First-principles data

At the r2SCAN+U+rVV10 level, CoNiCl4 (space group P2/m) shows a Vzz(Ni) of -0.26 ×10²¹ V/m², a nickel electric field gradient (EFG) asymmetry parameter of 0.48, a magnitude of the Ni quadrupole coupling constant of 1.01 MHz, a maximum nickel nuclear quadrupole resonance (NQR) frequency of 0.526 MHz, a Vzz(Co) of 9.32 ×10²¹ V/m² and a cobalt electric field gradient (EFG) asymmetry parameter of 0.20. According to r2SCAN+SOC, LaCo2Zn (space group Pmma) has a mL(Zn) with spins along the a direction of -0.002 μ_B and a Zn orbital moment for magnetization along the b axis of -0.001 μ_B. At the r²SCAN level, NdYbS3 (space group Cmcm) (at 600 K) shows an ω at 50% κph accumulation (100 nm grains) of 60 cm^-1 and an ω at 90% κph accumulation (100 nm grains) of 142 cm^-1. At the r²SCAN level, ZrRhZnAl (space group F-43m) shows an imaginary part of the interband dielectric function at 0.5 eV of 0.13, an imaginary part of the interband dielectric function at 0.75 eV of 0.10, an imaginary part of the interband dielectric function at 1 eV of 20, an imaginary part of the interband dielectric function at 1.25 eV of 36, an imaginary part of the interband dielectric function at 1.5 eV of 47 and an imaginary part of the interband dielectric function at 2 eV of 16. According to HSE06+D3(BJ), Ti2SnAsTe2 (space group P-4m2) has an E_form of -0.67 eV per atom. At the r²SCAN level, Se_Si substitutional defect at the Si(111)/C49-TiSi2(131) interface (1.3×10¹⁴/cm²) (remark: a nearly equal site gives another shift; an idealized interface; this method failed its lab check) shows a substitutional impurity energy in the bulk of the silicon, referenced to the principal interfacial site of 2.02 eV, a relative energy ΔE (Si site, Si atomic layer 6, main interface site = 0) of 1.82 eV, a ΔE (substituting for Si in Si atomic layer 3, relative to the main interface site) of 0.66 eV, an energy on the substitutional site in the first atomic layer of Si relative to the main interface site of 0.00 eV, a dopant energy at an Si lattice site in layer 1 of C49-TiSi2, with the main interface site as zero of 0.07 eV and a segregation-profile energy at the Si site in the bulk-like region of C49-TiSi2, zero at the main interface site of 1.76 eV. At the OFR2 level, Sc3C2 (space group R-3c) shows an E_form of -0.59 eV per atom. At the r²SCAN level, Ga2MnSe2S2 (space group C2) shows a mean Mn Bader volume of 14.8 Å^3, a mean Ga Bader volume of 13.5 Å^3, a mean Se Bader volume of 32.2 Å^3 and a mean S Bader volume of 29.1 Å^3.